First-principles data

formula & symmetry & method & result \\
\hline
Np$_{2}$OF$_{8}$ & Immm & r2SCAN+rVV10 & magnitude of the Np spin magnetic moment with spin-orbit coupling 1.63 μ_B \\
CoPt$_{3}$ & P6$_{3}$/mmc & r2SCAN & magnitude of the Co spin magnetic moment with spin-orbit coupling 2.28 μ_B; magnitude of the Pt spin magnetic moment with spin-orbit coupling 0.33 μ_B; total spin magnetic moment with spin-orbit coupling 3.13 μB per formula unit \\
CuMgPtO4 & Imma & r2SCAN & magnitude of the Cu spin magnetic moment with spin-orbit coupling 0.66 μ_B \\
Cr$_{2}$Ru$_{3}$Ir$_{3}$ & Pm & r2SCAN & magnitude of the Cr spin magnetic moment with spin-orbit coupling 2.31 μ_B; magnitude of the Ru spin magnetic moment with spin-orbit coupling 0.72 μ_B; magnitude of the Ir spin magnetic moment with spin-orbit coupling 0.33 μ_B; total spin magnetic moment with spin-orbit coupling 1.63 μB per formula unit \\
CsMgNpF6 & Imma & r2SCAN+U & magnitude of the Np spin magnetic moment with spin-orbit coupling 3.36 μ_B \\
Ni3Pd3Pt2 & Immm & r2SCAN & magnitude of the Ni spin magnetic moment with spin-orbit coupling 1.04 μ_B; magnitude of the Pd spin magnetic moment with spin-orbit coupling 0.33 μ_B; magnitude of the Pt spin magnetic moment with spin-orbit coupling 0.32 μ_B; total spin magnetic moment with spin-orbit coupling 4.45 μB per formula unit \\
YbFeB$_{4}$ & Pbam & r2SCAN & magnitude of the Yb spin magnetic moment with spin-orbit coupling 0.21 μ_B; magnitude of the Fe spin magnetic moment with spin-orbit coupling 1.36 μ_B \\
KSr$_{2}$OsO$_{5}$ & Immm & r2SCAN & magnitude of the Os spin magnetic moment with spin-orbit coupling 1.16 μ_B \\
cubic Laves phase PuAl$_{2}$ & - & r2SCAN & magnitude of the Pu spin magnetic moment with spin-orbit coupling 4.98 μ_B; total spin magnetic moment with spin-orbit coupling 5.50 μB per formula unit \\
FeSnF$_{4}$ & C2/c & r2SCAN+U & magnitude of the Fe spin magnetic moment with spin-orbit coupling 3.43 μ_B \\
CsNaNpBr$_{6}$ & P$\bar{3}$1c & r2SCAN+U & magnitude of the Np spin magnetic moment with spin-orbit coupling 2.84 μ_B; total spin magnetic moment with spin-orbit coupling 2.88 μB per formula unit \\
Ti$_{2}$CrAu & P4/mmm & r2SCAN & magnitude of the Ti spin magnetic moment with spin-orbit coupling 0.44 μ_B; magnitude of the Cr spin magnetic moment with spin-orbit coupling 1.20 μ_B; total spin magnetic moment with spin-orbit coupling 0.10 μB per formula unit \\
Hf$_{6}$ZrTi$_{2}$ & P6/mmm & r2SCAN & magnitude of the Ti spin magnetic moment with spin-orbit coupling 0.87 μ_B \\
Tl$_{2}$MgCoF$_{6}$ & Fm$\bar{3}$m & r2SCAN+U & magnitude of the Co spin magnetic moment with spin-orbit coupling 2.67 μ_B \\
K$_{2}$TlVCl$_{6}$ & P$\bar{1}$ & r2SCAN+U+rVV10 & magnitude of the V spin magnetic moment with spin-orbit coupling 1.75 μ_B \\
shandite Co$_{3}$Sn$_{2}$S$_{2}$ & - & r2SCAN & magnitude of the Co spin magnetic moment with spin-orbit coupling 0.44 μ_B; total spin magnetic moment with spin-orbit coupling 1.00 μB per formula unit \\
FrPu$_{2}$F$_{8}$ & C2/m & r2SCAN & magnitude of the Pu spin magnetic moment with spin-orbit coupling 3.86 μ_B; total spin magnetic moment with spin-orbit coupling 8.69 μB per formula unit \\
Ba3CaU2O9 & P-3m1 & r2SCAN+U & magnitude of the U spin magnetic moment with spin-orbit coupling 0.82 μ_B \\
Mg4MnTa3N8 & R-3m & r2SCAN & magnitude of the Mn spin magnetic moment with spin-orbit coupling 3.84 μ_B; total spin magnetic moment with spin-orbit coupling 4.36 μB per formula unit \\
Np$_{3}$CmO$_{8}$ & R$\bar{3}$m & r2SCAN & absolute local spin moment on curium including SOC 6.23 μ_B; total spin magnetic moment with spin-orbit coupling 14.47 μB per formula unit \\
TlVCl$_{3}$ & P6$_{3}$/mmc & r2SCAN+U+rVV10 & magnitude of the V spin magnetic moment with spin-orbit coupling 2.42 μ_B \\
TiCoIrGa & F-43m & r2SCAN & magnitude of the Co spin magnetic moment with spin-orbit coupling 1.47 μ_B \\
RbK2YbV2O8 & P-3m1, no. 164 & r2SCAN & magnitude of the Yb spin magnetic moment with spin-orbit coupling 0.86 μ_B; total spin magnetic moment with spin-orbit coupling 0.91 μB per formula unit \\
Fe$_{7}$Pt & Im$\bar{3}$m & r2SCAN & magnitude of the Pt spin magnetic moment with spin-orbit coupling 0.59 μ_B; total spin magnetic moment with spin-orbit coupling 20.06 μB per formula unit \\
Rb$_{2}$FeSnBr$_{6}$ & Immm & r2SCAN+U+rVV10 & magnitude of the Fe spin magnetic moment with spin-orbit coupling 3.59 μ_B \\
PuSn$_{2}$Sb & P4/mmm & r2SCAN+rVV10 & magnitude of the Pu spin magnetic moment with spin-orbit coupling 4.97 μ_B \\
CsTlRhCl$_{6}$ & P312 & r2SCAN+rVV10 & magnitude of the Tl spin magnetic moment with spin-orbit coupling 0.23 μ_B \\
Fr$_{2}$NaFeF$_{6}$ & Fm$\bar{3}$m & r2SCAN+U & magnitude of the Fe spin magnetic moment with spin-orbit coupling 4.10 μ_B \\
Rb$_{2}$Ba$_{2}$NpO$_{6}$ & C2/m & r2SCAN+U & magnitude of the Np spin magnetic moment with spin-orbit coupling 0.99 μ_B; total spin magnetic moment with spin-orbit coupling 0.95 μB per formula unit \\
K3PaCl7 & Cm & r2SCAN+rVV10 & magnitude of the Pa spin magnetic moment with spin-orbit coupling 0.85 μ_B; total spin magnetic moment with spin-orbit coupling 0.93 μB per formula unit \\
NpCr$_{2}$Si$_{2}$C & P4/mmm & r2SCAN & magnitude of the Np spin magnetic moment with spin-orbit coupling 3.12 μ_B; magnitude of the Cr spin magnetic moment with spin-orbit coupling 1.56 μ_B; magnitude of the C spin magnetic moment with spin-orbit coupling 0.23 μ_B; total spin magnetic moment with spin-orbit coupling 7.00 μB per formula unit \\
Na$_{2}$PbMnBr$_{6}$ & R3 & r2SCAN+U+rVV10 & magnitude of the Mn spin magnetic moment with spin-orbit coupling 4.56 μ_B \\